r²SCAN+rVV10 shifted to the HSE06 gap gives C18H14BrN3O2 in P-1, triclinic a calculated offset of the absorption onset above the band gap of 0.02 eV, an optical absorption edge at 10 μm⁻¹ (direct transitions only) of 2.36 eV, an α_dir(589 nm) of 0.00 per μm and an ideal PCE at 0.5 μm absorber thickness (direct transitions only) of 15.1 %.
r²SCAN gives a pair made of a vacant Al site and a N substitutional on O in θ-Al2O3 (remark: N_O–v_Al can rearrange into a lower defect) a pairing energy (energy released on pairing) for N_O^• + Va_Al^× → (N_O–Va_Al)^• of 4.26 eV, a pairing energy (energy released on pairing) for N_O^• + Va_Al′ → (N_O–Va_Al)^× of 3.03 eV and a pairing energy (energy released on pairing) for N_O^× + Va_Al′′ → (N_O–Va_Al)′′ of 0.98 eV.
r²SCAN predicts that BaAl2Sn2 intermetallic in P4/nmm, tetragonal has a reflectance at 450 nm of 63 %, a reflectance at 550 nm of 58 %, a reflectance at 633 nm of 54 % and a reflectance at 650 nm of 54 %.
r²SCAN+rVV10 gives InSbS4(0 1 1) surface in P2/m, monoclinic (half a layer of Sb termination above 2 S) an isotropic part of the surface stress tensor (positive for tension) of -0.2 N/m.